Calculations on SiCl2 in Pnma with r²SCAN+rVV10 yield a cell volume (Z = 4) of 325.9 Å³.
With r²SCAN, we obtain for CsMg4Bi3 in P4/mmm a cell volume of 271.3 Å³, a number of atoms in the cell of 8 and a volume per atom of 33.92 Å³.